Computed values

Y2ZrCo9 in R-3m by r²SCAN => DOS(E_F) 1.14 per eV per atom
Pt2Rh9Ru in P4/mmm by r²SCAN => DOS(E_F) 1.25 per eV per atom
LuNiSn4 in Cmmm by r²SCAN => DOS(E_F) 0.37 per eV per atom
CuGa5O8 in F-43m by r²SCAN => DOS(E_F) 0.21 per eV per atom
PdRhZn6 in Fmmm by r²SCAN => DOS(E_F) 0.31 per eV per atom
MnFe4IrSi2 in P-4m2 by r²SCAN => DOS(E_F) 0.46 per eV per atom
Ag7Se2S2 in Cm by r²SCAN => DOS(E_F) 0.39 per eV per atom
AgPd2Pt in Cmmm by r²SCAN => DOS(E_F) 1.02 per eV per atom
PdSeS in C2/m by r²SCAN => DOS(E_F) 0.044 per eV per atom
CrGeNO in P4/nmm by r2SCAN+rVV10 => DOS(E_F) 0.17 per eV per atom
Ca4Pt2Ag in R-3m by r²SCAN => DOS(E_F) 0.37 per eV per atom
BiMn2Pd9 in P4/mmm by r²SCAN => DOS(E_F) 0.63 per eV per atom
AuLaSn2 in Immm by r²SCAN => DOS(E_F) 0.37 per eV per atom
CaGaGePd2 in P4/nmm by r²SCAN => DOS(E_F) 0.52 per eV per atom
Fe5Ir in Cmmm by r²SCAN => DOS(E_F) 0.47 per eV per atom
Er4InRh in F-43m by r²SCAN => DOS(E_F) 0.42 per eV per atom